When wurtzite beryllium telluride is calculated with DFT (PBEsol), the cell volume is 88.34 Å³, the number of formula units Z is 2 and the volume per atom is 22.09 Å³. We ran PET-OMat-S (machine-learned potential) on Fe2AsCl (P-6m2, no. 187) and found that its unit cell volume (Z = 1) is 68.43 Å³ and its volume per atom is 17.11 Å³. We ran hybrid DFT (HSE06) on Mo2VNb (Fm-3m, no. 225) and found that its cell volume V is 244.0 Å³ and its number of atoms in the cell is 16. We ran vdW-DF2 on PbMg2SiSb4 (I-4, no. 82) and found that its volume of the conventional unit cell is 584.8 Å³, its number of atoms in the cell is 16 and its volume per atom is 36.55 Å³. When Na2RbSbO4 (I-42m, no. 121) is calculated with DFT (r2SCAN), the unit cell volume (Z = 2) is 271.2 Å³ and the volume per atom is 16.95 Å³. When MnB2I8 (C2/m, no. 12) is calculated with r2SCAN+U+rVV10, the conventional cell volume (Z = 2) is 799.0 Å³. We ran r2SCANh on BaMg7Al4Te14 (Cm) and found that its conventional cell volume (52 atoms) is 1775 Å³. When Ti2AlN3 (P-3m1, no. 164) is calculated with DFT (r2SCAN), the unit cell volume is 54.72 Å³ and the number of atoms in the cell is 6.